With r2SCAN, we obtain for Ba3Lu2O6 in I4/mmm an electron Fröhlich coupling constant of 4.79, a polaronic binding energy of a conduction electron of 233 meV, a hole Fröhlich coupling constant of 6.46 and a mean polar LO phonon energy of 45 meV.
Calculations on C8H22Al2F2N2O8P2 in P-1 with r2SCAN+rVV10 and r2SCAN yield an electron Fröhlich coupling constant of 3.58, a polaronic binding energy of a conduction electron of 173 meV, a polaron-renormalized electron effective mass of 2.5 m_e, a hole Fröhlich coupling constant of 11.5 and a mean polar LO phonon energy of 46 meV.
With r2SCAN, we obtain for γ-Ag3SI an electron Fröhlich coupling constant of 0.955, a polaronic binding energy of a conduction electron of 13 meV, a polaron-renormalized electron effective mass of 0.23 m_e, a hole Fröhlich coupling constant of 2.48, a binding energy of the hole polaron of 34 meV and a polaron-renormalized hole effective mass of 2.1 m_e.
With r2SCAN, we obtain for BaCN2 in R-3m an electron Fröhlich coupling constant of 3.11, a polaronic binding energy of a conduction electron of 132 meV, a polaron-renormalized electron effective mass of 1.1 m_e and a mean polar LO phonon energy of 40 meV.
Calculations on Ti(TeO3)2 in P21/c with r2SCAN yield an electron Fröhlich coupling constant of 2.82, a polaronic binding energy of a conduction electron of 172 meV, a polaron-renormalized electron effective mass of 1.6 m_e, a hole Fröhlich coupling constant of 4.95 and a binding energy of the hole polaron of 315 meV.
Calculations on Ga7AlAs8 in F-43m with r2SCAN yield an electron Fröhlich coupling constant of 0.066, a polaronic binding energy of a conduction electron of 2.4 meV, a polaron-renormalized electron effective mass of 0.064 m_e, a hole Fröhlich coupling constant of 0.166, a binding energy of the hole polaron of 6.0 meV and a polaron-renormalized hole effective mass of 0.42 m_e.
Calculations on SrY2O4 in Cmcm with r2SCAN yield an electron Fröhlich coupling constant of 2.70, a polaronic binding energy of a conduction electron of 177 meV, a polaron-renormalized electron effective mass of 1.3 m_e, a hole Fröhlich coupling constant of 5.95 and a mean polar LO phonon energy of 64 meV.
With r2SCAN, we obtain for CaZn2(OH)6·2H2O in P21/c an electron Fröhlich coupling constant of 2.42, a polaronic binding energy of a conduction electron of 159 meV, a polaron-renormalized electron effective mass of 0.77 m_e and a mean polar LO phonon energy of 63 meV.
Calculations on CsSbF6 in R-3 with r2SCAN yield an electron Fröhlich coupling constant of 6.47, a hole Fröhlich coupling constant of 31.0 and a mean polar LO phonon energy of 25 meV.
With r2SCAN, we obtain for langasite-type Ba3Zn3(TeO6)(PO4)2 an electron Fröhlich coupling constant of 3.24, a polaronic binding energy of a conduction electron of 145 meV, a polaron-renormalized electron effective mass of 1.0 m_e, a hole Fröhlich coupling constant of 9.63 and a mean polar LO phonon energy of 43 meV.
Calculations on C3H3KO3 in P21/c with r2SCAN+rVV10 and r2SCAN yield an electron Fröhlich coupling constant of 10.6 and a mean polar LO phonon energy of 30 meV.
Calculations on Hf3GeO8 in P-43m with r2SCAN yield an electron Fröhlich coupling constant of 2.97, a polaronic binding energy of a conduction electron of 223 meV, a polaron-renormalized electron effective mass of 3.0 m_e, a hole Fröhlich coupling constant of 5.21, a binding energy of the hole polaron of 407 meV and a mean polar LO phonon energy of 72 meV.
With r2SCAN, we obtain for Zr2FeNiSb2 in R3m an electron Fröhlich coupling constant of 0.328, a polaronic binding energy of a conduction electron of 12 meV, a polaron-renormalized electron effective mass of 0.97 m_e, a hole Fröhlich coupling constant of 0.364, a binding energy of the hole polaron of 13 meV and a polaron-renormalized hole effective mass of 1.2 m_e.
With r2SCAN, we obtain for Al2S3 in R-3c an electron Fröhlich coupling constant of 0.932, a polaronic binding energy of a conduction electron of 53 meV, a polaron-renormalized electron effective mass of 0.57 m_e, a hole Fröhlich coupling constant of 1.25, a binding energy of the hole polaron of 71 meV and a polaron-renormalized hole effective mass of 1.0 m_e.
Calculations on Mg8ZnN6 in P63/mcm with r2SCAN yield an electron Fröhlich coupling constant of 0.779, a polaronic binding energy of a conduction electron of 49 meV, a polaron-renormalized electron effective mass of 0.22 m_e and a mean polar LO phonon energy of 62 meV.
Calculations on Rb4CdV5O15Cl in P4 with r2SCAN yield an electron Fröhlich coupling constant of 14.1, a hole Fröhlich coupling constant of 11.7 and a mean polar LO phonon energy of 42 meV.